DFT results

formula	space group	theory	remark	result
Al₅Co₂Hf	I4/mmm, #139	PET-OMat-S (machine-learned potential)	-	unit cell volume 230.7 Å³; number of atoms in the cell 16
Co₂CrTiSi₂	I4̄2d, #122	DFT-r2SCAN	-	volume of the conventional unit cell (Z = 4) 316.3 Å³
In4N3Sb	Pmm2	DFT-PBEsol	-	cell volume V (Z = 1) 150.9 Å³
SnMgCu₂S₄	I4̄2m, #121	DFT-r2SCAN	-	conventional cell volume (Z = 2) 329.8 Å³; volume per atom 20.61 Å³
In₃AlPAs₃	Amm2, #38	SevenNet-l3i5 (machine-learned potential)	-	conventional cell volume 436.5 Å³; number of formula units Z 2; volume per atom 27.28 Å³
NiPt3Pd2Au2	Fmm2	MACE-MPA-0 (machine-learned potential)	-	cell volume V 503.1 Å³; number of atoms in the cell 32
argyrodite (Ag₈GeS₆)	-	revPBE	it relaxed far from the starting structure	unit cell volume (Z = 4) 1315 Å³; volume per atom 21.91 Å³
Pm₂NdNa₃Te₆	C2/m, #12	r2SCAN+rVV10	-	cell volume V (24 atoms) 781.4 Å³